Task: estimate the HSEsol result for Sn2GeRuS4 (P1).
Answer: E_f -0.52 eV per atom

Q: What does hybrid DFT (HSE06) give for substitutional Si on the Al site (Si_Al) in Sr2TbAlSe5 (strontium terbium aluminum selenide) (No. 36) (remark: 4f levels left out)?
A: The (+/0) defect level above the top of the valence band is 1.85 eV, the (+/0) defect level below the bottom of the conduction band is 0.61 eV, the (0/-) defect level above the top of the valence band is 2.11 eV and the (0/-) defect level below the bottom of the conduction band is 0.35 eV.

Task: estimate the DFT (r2SCAN) result for Er2FeSi2 (C2/m).
Answer: lightness in the CIE L*a*b* color space 74, color coordinate a* 2, colour coordinate b* 3 and CIELAB chroma 4

Task: estimate the hybrid DFT (HSE06) result for a Ga vacancy (V_Ga) in AgZn2GaSe4 (silver zinc gallium selenide) (No. 121) (remark: further charges may be stable).
Answer: (2-/3-) defect level above the top of the valence band 1.55 eV and (2-/3-) defect level below the bottom of the conduction band 0.29 eV

Task: estimate the r2SCAN+SOC result for NiRh intermetallic (No. 5).
Answer: magnetic hardness parameter √(K/(μ₀M_s²)) 0.83, theoretical limit of the magnetic energy product (BH)_max 118 kJ/m³ and spin contribution to the magnetization 0.77 T

Q: What does MGGAC give for CsAg2CeCl6 (cesium silver cerium chloride) (No. 146)?
A: The highest spin magnetic moment among all atomic sites is 1.041 Bohr magnetons.

Q: What does DFT (r2SCAN) give for Rh3Cu4 intermetallic (No. 139)?
A: The PDOS(E_F) of rhodium 4d orbitals per eV per atom of Rh is 1.42 and the PDOS(E_F) of copper 3d orbitals per eV per atom of Cu is 0.21.

Task: estimate the DFT (r2SCAN) result for a largely disordered BaPt/HfSiO4 stack, interfacial oxygen 4.5 nm⁻² (remark: a learned potential made the glass).
Answer: work function Φ of the detached electrode 2.337 eV

Task: estimate the DFT (r2SCAN) result for AgRhF7 (silver rhodium fluoride) (No. 62).
Answer: ⟨q_Bader⟩(Ag) 1.34 e, ⟨q_Bader⟩(Rh) 2.29 e and ⟨q_Bader⟩(F) -0.52 e

Task: estimate the r2SCAN shifted to the HSE06 gap result for ZnGaAsS (R3m).
Answer: calculated absorption edge offset above E_g 0.12 eV, energy at which direct absorption first reaches 10 per micrometre 3.11 eV, α_dir(589 nm) 1.2 per μm and maximum theoretical PV efficiency for a 0.5-micrometer-thick absorber (direct absorption only) 19.4 %

Q: What does r2SCAN+rVV10 give for InSn3Se4 (indium tin selenide) (No. 123)?
A: The closest In–Se contact distance is 2.97 angstrom and the closest Sn–Se contact distance is 2.97 angstrom.

Task: estimate the hybrid DFT (HSE06) result for KNbO8P2 (No. 14).
Answer: calculated min. direct gap 5.19 eV

Task: estimate the r2SCAN+rVV10 result for amorphous AlHfOxNy (Al:Hf = 51:49, O:N = 76:24) (remark: a learned potential made the glass).
Answer: volumetric mass density 6.892 g/cm^3, modulus of elasticity in tension 161.062 GPa, mean number of nearest neighbours around a cation 5.260, avg. bond length 2.000 angstrom and formation energy -2.954 eV per atom

Task: estimate the r2SCAN with HSE06 band edges result for interstitial vanadium in aluminum vanadate (No. 12) (at the chemical potential limit most favorable to the defect) (remark: further charges may be stable).
Answer: formation energy E_f of the defect with charge +4 for a Fermi level at the top of the valence band -5.98 eV, formation energy E_f of the defect with charge +3 for a Fermi level at the top of the valence band -4.73 eV, formation energy E_f of the defect with charge +2 for a Fermi level at the top of the valence band -2.46 eV, formation energy E_f of the defect with charge +1 for a Fermi level at the top of the valence band 0.10 eV and formation energy E_f of the defect with charge 0 for a Fermi level at the top of the valence band 3.15 eV

Task: estimate the PET-MAD-S 1.6 (machine-learned potential) result for Ba2SrNa intermetallic (No. 47) (remark: doubtful: it relaxed to a cell whose proportions differ from the given one's by over 8%).
Answer: minimum optical phonon frequency ω_min at the Γ point (imaginary modes negative) 31.92 cm-1

Q: What does r2SCAN+rVV10 give for Cs6Cd2O5 (cesium cadmium oxide) (No. 8)?
A: The hole effective mass at 21° from [101] is 2.8 m_0, the hole effective mass at 21° from [10−1] is 13 m_0 and the hole effective mass along b is 37 m_0.

Task: estimate the DFT (r2SCAN) result for LaIr2O6 (P-31m).
Answer: calculated min. direct gap 0.39 eV and calculated energy gap including spin-orbit interaction 0.11 eV

Q: What does r2SCAN+rVV10 give for Fd-3m YIr2(110) on P3221 SiO2(10-10)?
A: The minimum interfacial distance is 2.12 angstrom.

Q: What does hybrid DFT (HSE06) give for BaGa2Cl8 (P2/c)?
A: The calculated min. direct gap is 5.91 eV and the calculated energy gap including spin-orbit interaction is 5.91 eV.

Task: estimate the DFT (r2SCAN) result for CrVO4-type InPO4 (Cmcm).
Answer: density of states effective mass for electrons 0.40 m_0, N_C (300 K) 6.4e+18 per cm³, CB1–CB2 separation 1.15 eV, hole effective mass m_h* 4.1 m_0, m_dh* 9.7 m_0 and effective valence band density of states (300 K) 7.6e+20 per cm³

Q: What does r2SCAN+SOC give for holes in CdGeAsP (I212121) (remark: The undoped crystal's own electrons and holes change the coefficient by 10 μV/K or more up to 10¹⁸ per cm³ at 900 K, and the second set's often at heavier doping and lower temperature too. Those values hang on the gap, and on giving electrons and holes the same relaxation time. r2SCAN usually makes a gap too narrow. HSE06 gives these bands a gap of 1.07 eV)?
A: The Seebeck coefficient at 900 K and a carrier concentration of 1e+18 cm⁻³ is 393 μV/K, the Seebeck coefficient at 900 K and a carrier concentration of 1e+19 cm⁻³ is 440 μV/K, the Seebeck coefficient at 900 K and a carrier concentration of 1e+20 cm⁻³ is 261 μV/K and the Seebeck coefficient at 900 K and a carrier concentration of 1e+21 cm⁻³ is 121 μV/K.

Q: What does DFT (r2SCAN) give for gallium monoxide (No. 92)?
A: The ∂P_a/∂T at constant strain at 300 K is -0.02 MPa/K, the thermal pressure coefficient along the b axis at 300 K is -0.02 MPa/K and the thermal pressure slope ∂P_th/∂T along c at 300 K is 0.23 MPa/K.

Q: What does DFT (r2SCAN) give for Rb4BiPa3O12 (rubidium bismuth protactinium oxide) (No. 229)?
A: The density of states effective mass for electrons is 0.65 m_0, the N_C (300 K) is 1.3e+19 per cm³, the CB1–CB2 separation is 1.83 eV, the hole effective mass m_h* is 1.4 m_0, the m_dh* is 14 m_0 and the effective valence band density of states (300 K) is 1.4e+21 per cm³.

Q: What does DFT (r2SCAN) give for Ba6Y2Ga4O15 (P2/c)?
A: The yttrium electric field gradient (V_zz) is 5.93 ×10²¹ V/m² and the asymmetry parameter η of the Y EFG tensor is 0.78.